Simulation summary

monoclinic CuPtTeO6 in C2/c, at 600 K by r²SCAN → frequency below which heat is carried in 100 nm grains (50%) 77 cm-1, frequency below which heat is carried in 100 nm grains (90%) 230 cm-1
rhombohedral MgAl2S4 in R-3m, at 300 K by r2SCAN+rVV10 → frequency below which heat is carried in 100 nm grains (50%) 116 cm-1, frequency below which heat is carried in 100 nm grains (90%) 192 cm-1
tetragonal CdIn2GeAs4 in I-42m, at 600 K by r2SCAN+rVV10 → frequency below which heat is carried in 100 nm grains (50%) 42 cm-1, frequency below which heat is carried in 100 nm grains (90%) 110 cm-1
orthorhombic Ba3MgGeN4 in Pnna, at 600 K by r²SCAN → frequency below which heat is carried in 100 nm grains (50%) 57 cm-1, frequency below which heat is carried in 100 nm grains (90%) 365 cm-1
monoclinic ordered MgHf0.5Zr0.5N2 in P2/m, at 300 K by r²SCAN → frequency below which heat is carried in 100 nm grains (50%) 138 cm-1, frequency below which heat is carried in 100 nm grains (90%) 392 cm-1
monoclinic PtCr2O8 in C2/m, at 300 K by r2SCAN+rVV10 → frequency below which heat is carried in 100 nm grains (50%) 65 cm-1, frequency below which heat is carried in 100 nm grains (90%) 231 cm-1
orthorhombic Ba3MgGe2 in Ibam, at 600 K by r²SCAN → frequency below which heat is carried in 100 nm grains (50%) 31 cm-1, frequency below which heat is carried in 100 nm grains (90%) 78 cm-1
monoclinic Ag2Mg3F8 in C2/m, at 300 K by r²SCAN → frequency below which heat is carried in 100 nm grains (50%) 59 cm-1, frequency below which heat is carried in 100 nm grains (90%) 315 cm-1
double perovskite LiLa2TaO6, at 300 K by r²SCAN → frequency below which heat is carried in 100 nm grains (50%) 55 cm-1, frequency below which heat is carried in 100 nm grains (90%) 297 cm-1
Sr2TbCu2GaO7 in Ima2, at 600 K by r²SCAN → frequency below which heat is carried in 100 nm grains (50%) 72 cm-1, frequency below which heat is carried in 100 nm grains (90%) 485 cm-1
KZn(CO3)F in P-6c2, at 300 K by r²SCAN → frequency below which heat is carried in 100 nm grains (50%) 68 cm-1, frequency below which heat is carried in 100 nm grains (90%) 215 cm-1
monoclinic NdEr3S6 in P21/m, at 600 K by r²SCAN → frequency below which heat is carried in 100 nm grains (50%) 54 cm-1, frequency below which heat is carried in 100 nm grains (90%) 111 cm-1
orthorhombic YMoN3 in Pmc21, at 600 K by r²SCAN → frequency below which heat is carried in 100 nm grains (50%) 94 cm-1, frequency below which heat is carried in 100 nm grains (90%) 433 cm-1
tetragonal ErVO4 in I41/amd, at 300 K by r²SCAN → frequency below which heat is carried in 100 nm grains (50%) 79 cm-1, frequency below which heat is carried in 100 nm grains (90%) 300 cm-1
monoclinic K2Cd2O3 in P21/c, at 300 K by r²SCAN → frequency below which heat is carried in 100 nm grains (50%) 80 cm-1, frequency below which heat is carried in 100 nm grains (90%) 369 cm-1
tetragonal MnTaWO6 in P42nm, at 300 K by r2SCAN+U → frequency below which heat is carried in 100 nm grains (50%) 86 cm-1, frequency below which heat is carried in 100 nm grains (90%) 257 cm-1